DFT results

VSbF10 (P-1) was studied in r²SCAN+rVV10, where its principal EFG component Vzz at the V site equals -9.11 ×10²¹ V/m², its vanadium electric field gradient (EFG) asymmetry parameter equals 0.29, its V NQCC (absolute value) equals 11.5 MHz, its highest ν_NQR(V) equals 2.43 MHz, its principal EFG component Vzz at the Sb site equals -8.06 ×10²¹ V/m² and its antimony electric field gradient (EFG) asymmetry parameter equals 0.64.
Hf2NbPd intermetallic (P4/mmm) was studied in DFT (r2SCAN), where its reflectivity (450 nm) equals 51 %, its reflectivity (550 nm) equals 62 %, its reflectivity (633 nm) equals 61 % and its reflectivity (650 nm) equals 61 %.
Within DFT (r2SCAN), SrPt3In2 intermetallic (P6/mmm) is found to have a reflectivity (450 nm) of 55 %, a reflectivity (550 nm) of 68 %, a reflectivity (633 nm) of 66 % and a reflectivity (650 nm) of 67 %.
Ca6Si2NF (Fm-3m) was studied in r²SCAN with spin–orbit coupling (remark: The undoped crystal's own electrons and holes change the coefficient by 10 μV/K or more up to 10¹⁸ per cm³ at 600 K and up to 10¹⁹ at 900 K, and the second set's often at heavier doping and lower temperature too. Those values hang on the gap, and on giving electrons and holes the same relaxation time. r2SCAN usually makes a gap too narrow. HSE06 gives these bands a gap of 0.66 eV), where its intrinsic thermopower at room temperature with a scattering rate proportional to the density of states equals -217 uV/K, its intrinsic thermopower at 600 K with a scattering rate proportional to the density of states equals -82 uV/K and its intrinsic thermopower at 900 K with a scattering rate proportional to the density of states equals -40 uV/K.